First-principles data

Crystal, Symmetry, Method, Result
dhcp Pr, P63/mmc, r2SCAN, electron occupation of the 5d subshell per praseodymium atom 2.2; centroid of the occupied Pr 5d PDOS (EF = 0) -0.91 eV
Rb3NpO4, #13, r²SCAN+U, electron occupation of the 4p subshell per rubidium atom 5.9; occupied Rb 4p band centre relative to the VBM -11.20 eV; electron occupation of the 6d subshell per neptunium atom 1.6; occupied Np 6d band centre relative to the VBM -3.44 eV; electron occupation of the 5f subshell per neptunium atom 3.6; occupied Np 5f band centre relative to the VBM -1.55 eV
strontium molybdate(IV), #123, r²SCAN+U, electron occupation of the 4d subshell per molybdenum atom 3.9; centroid of the occupied Mo 4d PDOS (EF = 0) -4.47 eV; electron occupation of the 2p subshell per oxygen atom 5.1; centroid of the occupied O 2p PDOS (EF = 0) -4.63 eV
Y4CPSe2, #10, r2SCAN, electron occupation of the 4d subshell per yttrium atom 2.0; electron occupation of the 2p subshell per carbon atom 3.4; centroid of the occupied C 2p PDOS (EF = 0) -2.02 eV; electron occupation of the 3p subshell per phosphorus atom 4.0; centroid of the occupied P 3p PDOS (EF = 0) -3.23 eV; electron occupation of the 4p subshell per selenium atom 4.7
Bi2MoO6, #61, r2SCAN, electron occupation of the 2p subshell per oxygen atom 4.9; occupied O 2p band centre relative to the VBM -2.47 eV
Cu2HfTe2Se, #12, r2SCAN, electron occupation of the 3d subshell per copper atom 9.8; occupied Cu 3d band centre relative to the VBM -2.93 eV; electron occupation of the 5d subshell per hafnium atom 2.9; electron occupation of the 5s subshell per tellurium atom 1.8; occupied Te 5s band centre relative to the VBM -11.91 eV; electron occupation of the 5p subshell per tellurium atom 4.5
Hf3Zr3FeGa2, #189, r2SCAN, electron occupation of the 4s subshell per gallium atom 1.2; centroid of the occupied Ga 4s PDOS (EF = 0) -6.35 eV; electron occupation of the 4p subshell per gallium atom 2.5; centroid of the occupied Ga 4p PDOS (EF = 0) -2.01 eV
tetradymite-type Sb2Te2Se, -, r²SCAN+rVV10, electron occupation of the 5s subshell per antimony atom 1.9; occupied Sb 5s band centre relative to the VBM -9.04 eV; electron occupation of the 5p subshell per antimony atom 2.7; electron occupation of the 5s subshell per tellurium atom 1.9; occupied Te 5s band centre relative to the VBM -11.40 eV; electron occupation of the 5p subshell per tellurium atom 4.2
La4RuRh, #15, r2SCAN, electron occupation of the 5d subshell per lanthanum atom 2.1; centroid of the occupied La 5d PDOS (EF = 0) -1.83 eV; electron occupation of the 4f subshell per lanthanum atom 0.2; centroid of the occupied La 4f PDOS (EF = 0) -1.98 eV; electron occupation of the 4d subshell per ruthenium atom 7.4; centroid of the occupied Ru 4d PDOS (EF = 0) -2.31 eV
Fe2Rh6Pd, #12, r2SCAN, electron occupation of the 3d subshell per iron atom 6.4; centroid of the occupied Fe 3d PDOS (EF = 0) -3.65 eV; electron occupation of the 4d subshell per rhodium atom 8.2; centroid of the occupied Rh 4d PDOS (EF = 0) -2.89 eV; electron occupation of the 4d subshell per palladium atom 9.2; centroid of the occupied Pd 4d PDOS (EF = 0) -3.58 eV
V3OF11, #1, r²SCAN+U+rVV10, electron occupation of the 3d subshell per vanadium atom 2.7; occupied V 3d band centre relative to the VBM -4.23 eV; electron occupation of the 2p subshell per oxygen atom 4.5; occupied O 2p band centre relative to the VBM -3.47 eV; electron occupation of the 2p subshell per fluorine atom 5.5; occupied F 2p band centre relative to the VBM -3.91 eV
TlAg2LaCl6, #146, r²SCAN+rVV10, electron occupation of the 4f subshell per lanthanum atom 0.2; occupied La 4f band centre relative to the VBM -2.40 eV; electron occupation of the 3p subshell per chlorine atom 5.5; occupied Cl 3p band centre relative to the VBM -2.96 eV